compound & symmetry & functional & volume [Å³ per atom] \\
\hline
NbMoAs$_2$ (niobium molybdenum arsenide) & Imm2 & PET-OMat-S (machine-learned potential) & 17 \\